Q: What does r2SCAN give for orthorhombic intermetallic Ca3Co2Ga7 (Cmmm, orthorhombic)?
A: The hull distance is 142 meV per atom, the cohesion energy is 3.31 eV atom⁻¹, the D(EF) is 0.35 per eV per atom, the bare linear specific-heat coefficient γb is 9.7 mJ/(mol K²) and the calculated density is 5.26 g/cm³.

Task: estimate the PBEsol+DMFT result for B20 SnRh.
Answer: electronic heat capacity coefficient 1.378 mJ/(mol K²)

Q: What does r2SCAN give for trigonal NiCuSb2 (nickel copper antimonide) (P-3m1, trigonal)?
A: The hull distance is 14 meV per atom, the cohesion energy is 3.54 eV atom⁻¹, the D(EF) is 0.35 per eV per atom, the bare linear specific-heat coefficient γb is 3.32 mJ/(mol K²), the calculated density is 8.31 g/cm³ and the formation energy per atom including spin-orbit coupling is -0.127 eV atom⁻¹.

Task: estimate the r2SCAN+rVV10 result for orthorhombic GeAsTe (Pnna, orthorhombic).
Answer: phonon entropy at 50 K 21.6 J/(mol K), phonon entropy at 100 K 49.2 J/(mol K), phonon entropy at 200 K 90.6 J/(mol K), phonon entropy at 298 K 118.2 J/(mol K), phonon entropy at 600 K 168.9 J/(mol K) and phonon entropy at 1000 K 207.0 J/(mol K)

Q: What does PBEsol+DMFT give for TiCuNiAl (F-43m)?
A: The electronic heat capacity coefficient is 5.316 mJ/(mol K²).

Task: estimate the r2SCAN+rVV10 result for In4Se3S2 (C2/m).
Answer: CV at 50 K 92.7 J/(mol K), CV at 100 K 164.7 J/(mol K), CV at 200 K 206.1 J/(mol K), CV at 298 K 216.0 J/(mol K), CV at 600 K 222.3 J/(mol K) and CV at 1000 K 224.1 J/(mol K)

Q: What does r2SCAN+rVV10 give for La2Pa2Te7 (Imm2)?
A: The hull distance is 30 meV per atom, the cohesion energy is 5.02 eV atom⁻¹, the D(EF) is 0.11 per eV per atom, the bare linear specific-heat coefficient γb is 2.9 mJ/(mol K²), the calculated density is 7.71 g/cm³ and the formation energy per atom including spin-orbit coupling is -1.410 eV atom⁻¹.

Q: What does r2SCAN give for B2 ZnEr (Pm-3m, cubic)?
A: The CV at 50 K is 26.4 J/(mol K), the CV at 100 K is 41.6 J/(mol K), the CV at 200 K is 47.6 J/(mol K), the CV at 298 K is 48.8 J/(mol K), the CV at 600 K is 49.6 J/(mol K) and the CV at 1000 K is 49.8 J/(mol K).

Q: What does r2SCAN give for V2PdGa (P4/mmm)?
A: The hull distance is 28 meV per atom, the cohesion energy is 4.43 eV atom⁻¹, the D(EF) is 0.47 per eV per atom, the bare linear specific-heat coefficient γb is 4.44 mJ/(mol K²) and the calculated density is 8.12 g/cm³.

Q: What does r2SCAN give for rhombohedral intermetallic Pt2AuSn4 (R-3m, rhombohedral)?
A: The hull distance is 0.0 meV per atom, the cohesion energy is 4.39 eV atom⁻¹, the D(EF) is 0.31 per eV per atom, the bare linear specific-heat coefficient γb is 5.04 mJ/(mol K²), the calculated density is 11.42 g/cm³ and the formation energy per atom including spin-orbit coupling is -0.397 eV atom⁻¹.

Q: What does r2SCAN give for orthorhombic intermetallic V5Pd (Cmmm, orthorhombic)?
A: The hull distance is 23 meV per atom, the cohesion energy is 4.68 eV atom⁻¹, the D(EF) is 0.82 per eV per atom, the bare linear specific-heat coefficient γb is 11.64 mJ/(mol K²) and the calculated density is 7.37 g/cm³.

Q: What does r2SCAN+rVV10, harmonic, at constant volume give for orthorhombic Zn3BeTe4 (zinc beryllium telluride) (Pmn21, orthorhombic)?
A: The harmonic vibrational heat capacity at 298 K calculated with r2SCAN is 186.4 J/(mol K).